Simulation summary

Formula	Space group	Method	Result
monoclinic LiSr3IrO6	C2/c	DFT (r2SCAN)	sizes of spin moments (with spin-orbit coupling, Ir) 0.71 μB
CdNpF6	Fm-3m	r2SCAN+U	sizes of spin moments (with spin-orbit coupling, Np) 2.46 μB; net spin moment (with spin-orbit coupling) 2.87 μB per formula unit